Formula	Symmetry	Case	Theory	Result	experimental value
CdCrO(PO4)	C2/c	-	r2SCAN+U	net magnetic moment μ 0.00 μB per atom	-
monoclinic CsTlCaO3	C2/c	-	DD-r2SCANH with spin-orbit coupling	calculated band-gap energy 3.70 eV	-
ZnY2Pd3	P4/mmm	-	DFT (PBEsol)	formation energy per atom -0.73 eV atom⁻¹	-
orthorhombic V3WIr4	Cmmm	-	r2SCAN meta-GGA	shear modulus 144 GPa; Young's modulus 374 GPa; Poisson's coefficient ν 0.30; density 16.4 g/cc; K 305 GPa; AU 0.88	-
Ca3Si2O7	Ima2	-	r2SCAN meta-GGA	bulk modulus B 92 GPa	-
orthorhombic PdZn2Al6	Immm	-	r2SCAN meta-GGA	average interband contribution to Im(ε) in the 800–2500 nm range 22	-
Cu2Ga2Te3S	C2	Cu on Ga's site	r2SCAN+rVV10 with HSE06 band edges	(0/−1) defect level above the top of the valence band 0.14 eV; (0/−1) defect level below the bottom of the conduction band 1.34 eV; (−1/−2) defect level above the top of the valence band 0.45 eV; (−1/−2) defect level below the bottom of the conduction band 1.03 eV	-
monoclinic MoTe2O7	P21/c	-	r2SCAN meta-GGA	largest phonon frequency in the Brillouin zone 988 cm-1; maximum ωLO(Γ) 949 cm-1; average phonon frequency 368 cm-1; Debye temperature from the first moment of the phonon density of states 706 K; largest phonon band gap 47 cm-1; ZPE 68.4 meV atom⁻¹	-
tetragonal VPd6Hg	P4/mmm	-	r2SCAN meta-GGA	V 3d partial density of states at the Fermi level per eV per V atom 0.84; Pd 4d partial density of states at the Fermi level per eV per Pd atom 0.59; Hg 5d partial density of states at the Fermi level per eV per Hg atom 0.025	-
monoclinic silicon dioxide	C2/m	-	r2SCAN meta-GGA	ε∞ (isotropic average) 3.153; mean long-wavelength refractive index 1.776	SiO2 (quartz, P3121): refractive index 1.553 (at 589.3 nm, 293 K); SiO2 (α-quartz, P3121): electronic permittivity 2.4
Sr2TeSe	R-3m	-	r2SCAN+rVV10	specific heat capacity at constant volume cV (T = 298 K) 0.255 kJ/(kg K)	-
monoclinic CsAlTe2(001) slab	C2/c	11.9 Å film	HSE06 hybrid DFT	surface energy γ 0.30 J/m2	-